Computed values

At the PBE0 level, cubic HeNaCl [F-43m] shows a magnetic moment of 0.00 μB per formula unit.

According to r2SCAN+U+rVV10, orthorhombic Tl₂MnF₅·H₂O [Cmcm] has a total magnetic moment per formula unit of 0.00 μB.

According to DFT-r2SCAN, rhombohedral CaZn₂O₃ (calcium zinc oxide) [R3m] has a magnetic moment per formula unit of 0.00 μB.

At the DFT-r2SCAN level, tetragonal Sc₂Fe₉Ga intermetallic [P4/mmm] (remark: another spin order may be lower) shows a net magnetic moment of 20.54 μB/formula unit.

At the r2SCAN+rVV10 level, trigonal Li₄BaCd intermetallic [P-3m1] shows a net magnetic moment of 0.00 μB per formula unit.

According to PBE+U, SrMnO3 [C2221] has a total magnetic moment per formula unit of 0.00 μB.

According to DFT-PBEsol, tetragonal LiHg₂InTe₄ (lithium mercury indium telluride) [I-42m] has a total spin moment of 0.00 μB per formula unit.

According to DFT-r2SCAN, monoclinic CuMo₂O₇ (copper molybdenum oxide) [C2] has a total magnetic moment of 0.00 μB/formula unit.

At the mBEEF level, TiTa4Fe5 [P4/mmm] (remark: doubtful) shows a total spin moment of 4.14 μB/formula unit.

According to DFT-PBEsol, rhombohedral KBiTe₂ (potassium bismuth telluride) [R-3m] has a magnetic moment of 0.00 μB/formula unit.

At the DFT-r2SCAN level, NbFeCo [Imma] shows a total magnetic moment of 4.37 μB per formula unit.

According to DFT-r2SCAN, trigonal SnGa₃In₂Bi₂O₁₁ [P3m1] has a net magnetic moment of 0.00 μB/formula unit.

At the DFT-r2SCAN level, monoclinic ZrWO₄ (zirconium tungsten oxide) [P2/c] shows a total spin moment of 0.00 μB/formula unit.

At the PBE+U level, SrCoInF7 [C2/c] shows a total magnetic moment of 0.00 μB per formula unit.

At the HSE12 level, monoclinic Ru₂CaS₂O₄ [C2] (remark: doubtful) shows a total magnetic moment per formula unit of 0.00 μB.

At the DFT-r2SCAN level, Ta2ReCo [Fm-3m] shows a net moment of 1.69 μB/formula unit.

According to r2SCAN+rVV10, hexagonal CaCu₂Zn₃ intermetallic [P6/mmm] has a total spin moment per formula unit of 0.00 μB.

According to r2SCAN+U, norbergite-type Fe₃BO₆ has a magnetic moment per formula unit of 0.00 μB.

According to DFT-HSE06, CsAgRuCl6 [P312] (remark: another spin order may be lower) has a magnetic moment of 2.00 μB per formula unit.

According to DFT-HSE06, cubic LiAg₂CeF₆ (lithium silver cerium fluoride) [Fm-3m] (remark: the magnetic order is undecided) has a total magnetization per formula unit of 0.99 μB.

At the DFT-r2SCAN level, hexagonal YNbC₂ (yttrium niobium carbide) [P6₃/mmc] shows a magnetic moment per formula unit of 0.00 μB.

According to r2SCAN+rVV10, rhombohedral ZnMgTeSe [R3m] has a net magnetic moment of 0.00 μB/formula unit.

According to DFT-r2SCAN, orthorhombic Ba₅PbNb₂S₁₀ (barium lead niobium sulfide) [Fmm2] (remark: the magnetic order is undecided) has a magnetic moment of 0.00 μB per formula unit.

According to DFT-r2SCAN, tetragonal Na₂Ta₂W₇H₁₁ (sodium tantalum tungsten hydride) [I-4m2] has a magnetic moment per formula unit of 0.00 μB.

According to DFT-r2SCAN, monoclinic K₂CoNiO₃ (potassium cobalt nickel oxide) [C2/c] has a magnetic moment of 0.00 μB/formula unit.

At the DFT-r2SCAN level, hexagonal Y₃NiGa₃Si₂ (yttrium nickel gallium silicide) [P-62m] shows a total spin moment of 0.00 μB/formula unit.

According to r2SCAN+rVV10, tetragonal LaIn₁₄As (lanthanum indium arsenide) [P4/mmm] has a total magnetic moment per formula unit of 0.00 μB.

According to DFT-r2SCAN, tetragonal Sr₅Mn₅O₁₃ (strontium manganese oxide) [P4/m] has a net moment of 0.00 μB/formula unit.

At the DFT-PBE level, Ce2BiO2 [I4/mmm] (remark: other calculations of this phase find no net moment) shows a total magnetic moment of 1.03 μB per formula unit.

At the r2SCAN+U level, rhombohedral TiTa₃O₆ (titanium tantalum oxide) [R-3] shows a total spin moment of 0.00 μB per formula unit.

At the DFT (LDA) level, tetragonal Ca₂TiVO₆ (calcium titanium vanadium oxide) [P4/mmm] shows a total spin moment of 0.44 μB/formula unit.

At the DFT-r2SCAN level, rhombohedral Nb₂Ti₂HfC₄As [R-3m] shows a total magnetic moment of 0.00 μB per formula unit.